First-principles data

Mo2NiRh [Pmmn] | r2SCAN | energy above hull (E_hull): 24 meV atom⁻¹ | cohesive energy of the solid: 5.43 eV per atom | D(EF): 0.62 per eV per atom | band value of the electronic specific heat coefficient: 5.88 mJ/(mol K²) | mass density: 10.71 g cm⁻³
LaAu3Ga3 [Pmmn] | r2SCAN | energy above hull (E_hull): 0.0 meV atom⁻¹ | cohesive energy of the solid: 3.86 eV per atom | D(EF): 0.30 per eV per atom | band value of the electronic specific heat coefficient: 4.97 mJ/(mol K²) | mass density: 11.32 g cm⁻³ | formation energy E_f calculated with spin–orbit coupling (SOC): -0.632 eV per atom
BaCo2Ga5 [No. 71] | r2SCAN | energy above hull (E_hull): 74 meV atom⁻¹ | cohesive energy of the solid: 3.50 eV per atom | D(EF): 0.48 per eV per atom | band value of the electronic specific heat coefficient: 9.04 mJ/(mol K²) | mass density: 6.73 g cm⁻³
CrMn2Zn [No. 123] | r2SCAN | energy above hull (E_hull): 9 meV atom⁻¹ | cohesive energy of the solid: 2.92 eV per atom | D(EF): 0.51 per eV per atom | band value of the electronic specific heat coefficient: 4.80 mJ/(mol K²) | mass density: 6.66 g cm⁻³
NaGa2UI8 [No. 10] | r2SCAN+U | energy above hull (E_hull): 176 meV atom⁻¹ | D(EF): 0.50 per eV per atom | band value of the electronic specific heat coefficient: 14.2 mJ/(mol K²) | mass density: 4.87 g cm⁻³ | N(EF) including spin-orbit coupling: 0.48 per eV per atom
YIr3P2 [No. 12] | r2SCAN | energy above hull (E_hull): 20 meV atom⁻¹ | cohesive energy of the solid: 6.35 eV per atom | D(EF): 0.20 per eV per atom | band value of the electronic specific heat coefficient: 2.76 mJ/(mol K²) | mass density: 12.84 g cm⁻³ | formation energy E_f calculated with spin–orbit coupling (SOC): -0.942 eV per atom
ZrNi6Zn5 [No. 10] | r2SCAN | energy above hull (E_hull): 50 meV atom⁻¹ | cohesive energy of the solid: 3.68 eV per atom | D(EF): 0.43 per eV per atom | band value of the electronic specific heat coefficient: 12.2 mJ/(mol K²) | mass density: 8.63 g cm⁻³
SrIn [No. 139] | r2SCAN | energy above hull (E_hull): 0.0 meV atom⁻¹ | cohesive energy of the solid: 2.66 eV per atom | D(EF): 0.47 per eV per atom | band value of the electronic specific heat coefficient: 2.22 mJ/(mol K²) | mass density: 5.10 g cm⁻³